DFT results

r²SCAN predicts that CaCuGa₂Zn (I-4m2) has a reflectance (450 nm) of 46 %, a reflectance (550 nm) of 57 %, a reflectance (633 nm) of 61 % and a reflectance (650 nm) of 61 %.
r²SCAN predicts that NaS₄TiV (Cm) has an electron effective mass of 1.00 electron masses.
r²SCAN gives PSe₃Y₄ (Cmmm) an elastic constant (C11) of 141 GPa, an elastic constant (C12) of 26.2 GPa, an elastic constant (C13) of 76.6 GPa, an elastic constant (C22) of 191 GPa, an elastic constant (C23) of 26.2 GPa and an elastic constant (C33) of 147 GPa.
r²SCAN gives I₄LiNa₂Tl (Cmmm) (+0.5% biaxial strain in the (010) plane) a longest distance from Tl to its first shell of neighbours of 3.469 Å and a strain normal to the (010) plane of -0.292 %.
r2SCAN + spin-orbit coupling predicts that p-type conduction in SSb₂Te₂ (R-3m) (remark: The undoped crystal's own electrons and holes change the coefficient by 10 μV/K or more up to 10¹⁸ per cm³ at 300 K, up to 10¹⁹ at 600 K and up to 10¹⁹ at 900 K, and the second set's often at heavier doping and lower temperature too. Those values hang on the gap, and on giving electrons and holes the same relaxation time. r2SCAN usually makes a gap too narrow. HSE06 gives these bands a gap of 0.15 eV) has a highest power factor over relaxation time (300 K) of 19 ×10¹⁰ W/(m K² s), a highest power factor over relaxation time (600 K) of 53 ×10¹⁰ W/(m K² s) and a highest power factor over relaxation time (900 K) of 87 ×10¹⁰ W/(m K² s).
r²SCAN predicts that Ga₈IrSc₂ (P4/mmm) (remark: metallic, and in good metals electrons carry most of the heat) has a bulk over shear modulus of 2.24, a longitudinal sound speed of 4.54 km/s, a transverse sound speed of 2.40 km/s, a mean sound speed of 2.68 km/s, a Debye temperature of 311 K and a minimum lattice thermal conductivity of 0.79 W/(m K).
r2SCAN+U shifted to the HSE06 gap gives F₆FePdRb (P312) a refractive index at 589 nm (across c) of 1.54 and a refractive index at 589 nm (along c) of 1.48.
r2SCAN+rVV10 predicts that Cs₂MoSe₄ (Pnma) has an electron effective mass of 1.30 electron masses.
r²SCAN predicts that Mg3Zr12Ti (P4/mmm) has an interband ε2 (3 eV) of 16 and an interband ε2 (5 eV) of 5.8.
r²SCAN gives a dilute Si solute in LaNiBN (P4/nmm) (remark: it replaces B; with a chemical potential of -0.64 eV for the replaced atom) a heat of solution from its element of -0.75 eV.
HSE06 predicts that Y2CuO4 (I4/mmm) has a sizes of the largest moments within atomic spheres (Cu) of 0.66 μB.
r2SCAN+rVV10 gives La₄STe₃ (R-3m) an interband ε2 (0.5 eV) of 75, an interband ε2 (0.75 eV) of 28, an interband ε2 (1 eV) of 9.7, an interband ε2 (1.25 eV) of 5.1, an interband ε2 (1.5 eV) of 3.8 and an interband ε2 (2 eV) of 3.2.
r²SCAN predicts that NbCoRh2 (P4/mmm) has a largest spin moment within a sphere of 1.65 μB.
r2SCAN+rVV10 gives a film of Nb₂Se₉ (001) on ZnFe₂O₄ (100) a work of separation of 1.21 J/m², a shortest distance across of 1.96 Å and an interface dipole of -0.44 eV.
r2SCAN+rVV10 predicts that amorphous Si₀.₅Al₀.₄Ti₀.₁O₁.₈ (remark: a learned potential made the glass) has an electronic dielectric constant of 2.65 and a static dielectric constant of 6.41.
vdW-DF3-opt1 gives InGa3Al2N6 (C222) a calculated smallest direct gap of 1.740 eV.